Computed values

SevenNet-0 (machine-learned potential) gives Ti₄MoNi (P4/mmm) a unit cell volume of 92.36 Å³ and a number of formula units Z of 1.